DFT results

| formula | symmetry | theory | result |
|---|---|---|---|
| orthorhombic Hg$_2$V$_2$O$_7$ | #62 | r2SCAN | elastic constant C$_{11}$ 162 GPa; elastic constant C$_{12}$ 79.4 GPa; elastic constant C$_{13}$ 90.8 GPa; elastic constant C$_{22}$ 195 GPa; elastic constant C$_{23}$ 74.4 GPa; elastic constant C$_{33}$ 120 GPa |
| trigonal PbRhTeO$_6$ | #163 | r2SCAN | elastic constant C$_{11}$ 220 GPa; elastic constant C$_{12}$ 110 GPa; elastic constant C$_{13}$ 54.6 GPa; elastic constant C$_{33}$ 92.6 GPa; elastic constant C$_{44}$ 41.4 GPa; elastic constant C$_{15}$ 14.4 GPa |